Calculated properties

CsScGeS3 (P21/m) was studied in r2SCAN+rVV10, where its principal component of the electric field gradient at the cesium site equals -10.9 ×10²¹ V/m², its EFG asymmetry parameter η at the Cs site equals 0.55, its unsigned quadrupole coupling constant (QCC) of Cs equals 0.902 MHz, its highest ν_NQR(Cs) equals 0.187 MHz, its principal component of the electric field gradient at the scandium site equals 0.34 ×10²¹ V/m² and its EFG asymmetry parameter η at the Sc site equals 0.60. Within DFT (PBEsol), AlGa5Sb4As2 (Cm, #8) is found to have a mean atomic volume of 26.6 Å³/atom. SnAl2Ga3La3O14 (P321, #150) was studied in HSE06 hybrid DFT, where its calculated smallest valence-to-conduction band separation at the same k-point equals 5.65 eV. Within Boltzmann equation in r2SCAN, with Ba's mass set to 4, Lu4Ba3O9 (R3, #146) (temperature: 300, mass of: Ba, mass: 4.0) is found to have a mean phonon Γ/ω at 300 K (r2SCAN BTE, atomic mass of one species altered) of 15.55 %. RhLaSi (P4/nmm, #129) was studied in r2SCAN meta-GGA, where its principal component of the electric field gradient at the lanthanum site equals -6.04 ×10²¹ V/m², its EFG asymmetry parameter η at the La site equals 0.00, its unsigned quadrupole coupling constant (QCC) of La equals 30.1 MHz, its highest ν_NQR(La) equals 6.45 MHz, its principal component of the electric field gradient at the rhodium site equals -6.23 ×10²¹ V/m² and its EFG asymmetry parameter η at the Rh site equals 0.00. Ga3AgZr2 (Cm, #8) was studied in r2SCAN meta-GGA, where its enthalpy of formation equals -0.50 eV per atom. Dilute niobium-site barium (BaNb) in Nb2CS MAX phase (P63/mmc, #194) was studied in r2SCAN meta-GGA (remark: with a chemical potential of -0.28 eV for the replaced atom), where its impurity solution energy relative to its pure element equals 3.65 eV. NbZrSi2Sb2 (P4mm, #99) was studied in DFT (PBEsol), where its second-order elastic constant C33 equals 242.3 GPa, its second-order elastic constant C44 equals 113.3 GPa, its Poisson's ratio (Voigt–Reuss–Hill average) equals 0.200, its isotropic aggregate VP equals 6.071 km/s, its shear sound speed (polycrystalline) equals 3.717 km/s and its Debye temperature from elastic wave velocities equals 459.4 K. Within r2SCAN meta-GGA, HfMgO3 (R3c, #161) is found to have a pressure coefficient of the highest-frequency mode of 3.5 cm-1/GPa, a mode Grüneisen parameter γ of the highest optical phonon of 0.79, a minimum mode Grüneisen parameter γ_min (ω ≥ 50 cm-1) of 0.79 and a bulk modulus of 171 GPa. Within DFT (PBEsol), the (001) facet of In4Cu (P4/nbm, #125) (5.8 Å film) is found to have a density of states within about 0.2 eV of the Fermi energy of 0.463 states/eV per atom. Within r2SCAN meta-GGA, Cu7Pt3 (C2/m, #12) is found to have a density of states at the Fermi energy including spin-orbit interaction of 0.38 per eV per atom and a cohesive energy per atom with spin-orbit coupling (SOC) of 4.41 eV per atom. Within HSE06 hybrid DFT, Cd4MgS5 (P3m1, #156) is found to have a calculated band-gap energy of 2.33 eV. Within r2SCAN+U, Rh2ZnCuLa4O12 (P-1, #2) is found to have an opposite-spin valence band edge below the VBM of 0.11 eV and a CBM offset between the two spin channels of 1.80 eV. Within r2SCAN + spin-orbit coupling, SnBe2BaCl8 (R-3, #148) is found to have a r²SCAN energy gap with spin-orbit interaction of 3.93 eV. Within r2SCAN + spin-orbit coupling, Rb4PbO4 (P-1) is found to have a valence-band spin-splitting energy of 0.00 meV, a k-linear spin-splitting coefficient of the valence band of 0.00 eV Å, a spin splitting ΔCB of 0.00 meV and a conduction band spin splitting parameter αc of 0.00 eV Å. Within r2SCAN meta-GGA, Ga2S2Se (I41md, #109) is found to have an enthalpy of formation of -0.78 eV per atom. IrPdSe6 (P-1, #2) was studied in r2SCAN+rVV10, where its magnetic moment equals 0.00 μB/atom. NiF3 (R-3) was studied in PBEsol+U, where its static k value equals 6.8. Within GFN1-xTB (tight binding), NbW2MoS8 (P3m1) (+2.4% uniaxial strain along [1-100], other dimensions held) (remark: doubtful: it relaxed to a cell whose proportions differ from the given one's by over 8%) is found to have a density of states within about 0.4 eV of the Fermi energy of 0.263 states/eV per atom, an elastic strain energy of 4.932 meV per atom and a uniaxial stress (+ tensile, − compressive) of 3.690 GPa. Within r2SCAN+rVV10, Fm-3m Al(110) on Pnma LaFeO3(100) is found to have a shortest interatomic distance across the interface of 1.74 angstrom and a dipole-induced potential shift at the interface of -0.0186 eV. PtCo (P4/nmm, #129) was studied in r2SCAN meta-GGA, where its saturation magnetic polarisation Js equals 1.02 T and its electron spin polarisation at εF equals -63 %. In the lab, PtCo (L1_0, P4/mmm) shows a saturation magnetisation of 1.01 T. Within r2SCAN + spin-orbit coupling, valence-band holes in Bi2CaSe4 (R-3m, #166) (remark: The undoped crystal's own electrons and holes change the coefficient by 10 μV/K or more up to 10¹⁸ per cm³ at 600 K and up to 10¹⁹ at 900 K, and the second set's often at heavier doping and lower temperature too. Those values, of which some even have their sign reversed, hang on the gap, and on giving electrons and holes the same relaxation time. r2SCAN usually makes a gap too narrow. HSE06 gives these bands a gap of 0.58 eV) is found to have a Seebeck coefficient at 900 K and a carrier concentration of 1e+19 cm⁻³ of 227 μV K⁻¹, a Seebeck coefficient at 900 K and a carrier concentration of 1e+20 cm⁻³ of 186 μV K⁻¹ and a Seebeck coefficient at 900 K and a carrier concentration of 1e+21 cm⁻³ of 85 μV K⁻¹. RuMg2Sc3 (P4/mmm, #123) was studied in r2SCAN meta-GGA, where its principal component of the electric field gradient at the magnesium site equals -0.30 ×10²¹ V/m², its EFG asymmetry parameter η at the Mg site equals 0.00, its unsigned quadrupole coupling constant (QCC) of Mg equals 1.44 MHz, its highest ν_NQR(Mg) equals 0.432 MHz, its principal component of the electric field gradient at the ruthenium site equals 4.37 ×10²¹ V/m² and its EFG asymmetry parameter η at the Ru site equals 0.00. PbBr3 (C2/m) was studied in r2SCAN+rVV10, where its electron m* at 8° relative to [10−1] equals 0.84 m_0, its me* along b equals 2.8 m_0 and its electron m* at 6° relative to [101] equals 39 m_0.